Simulation summary

Ga₂Al₃Sb₅ (space group Imm2, no. 44)
functional: DFT (r2SCAN)
density: 4.699 g/cm³
mean distance to the nearest neighbour: 2.665 Å
lattice constant a: 4.364 Å
lattice constant b: 21.80 Å
lattice constant c: 6.159 Å
mean distance from the Sb site to its 4 nearest neighbours: 2.670 Å

SnSe₂ (space group I4/mmm, no. 139)
functional: rVV10
density: 5.864 g/cm³
mean distance to the nearest neighbour: 2.924 Å
lattice constant a: 4.049 Å
lattice constant c: 19.11 Å
mean distance from the Se site to its first shell of neighbours: 2.914 Å
experiment: SnSe2 (trigonal, P-3m1): density = 6.01 g/cm³